DFT results

We ran r2SCAN on the (21-31) surface of BaPt3Au2 (P6/mmm) and found that its surface energy is 1.25 J/m2. When the (110) surface of Ga₂Te (P4₂/ncm, #138) is calculated with r2SCAN, the surface energy is 0.62 J/m2. When the (100) surface of CuNaS₂ (Pnnm, #58) is calculated with r2SCAN, the surface energy is 0.36 J/m2. When the (213̄0) surface of MoWC₂ (P6̄m2, #187) is calculated with r2SCAN, the surface energy is 3.87 J/m2. We ran r2SCAN on the (101̄) surface of Sn₂RbCsP₂ (P2₁/m, #11) and found that its surface energy is 0.19 J/m2. When the (110) surface of ZnGaAlO4 (Imma) (ending in half a plane of Zn over 2 O) is calculated with r2SCAN, the surface energy is 1.50 J/m2. We ran r2SCAN on the (110) surface of LaB₃O₆ (C2/c, #15) (top layer O, then O and B) and found that its surface energy is 0.93 J/m2. We ran r2SCAN on the (100) surface of C15 Co₂Ta (top layer half a plane of Ta, then 2 Co) and found that its surface energy is 3.01 J/m2. We ran vdW-DF3-opt2 on the (101̄0) surface of C14 Ni₃Nb₂Si (4.2 Å thick film) (remark: doubtful: it includes the strain energy of another functional's geometry) and found that its surface energy is 2.66 J/m2. When the (011) surface of NiAlSi (Ima2) (no spin) is calculated with r2SCAN, the surface energy is 1.27 J/m2. We ran r2SCAN on the (010) surface of InCu₂S₃ (Fdd2, #43) and found that its surface energy is 0.54 J/m2. We ran r2SCAN on the (10-2) surface of La2Cu7Al3 (P2/m) and found that its surface energy is 1.39 J/m2.